Computed values

Task: estimate the HSE result for ordered Mg0.4Cd0.2Zn0.4S (I-4m2).
Answer: calculated band gap 3.4 eV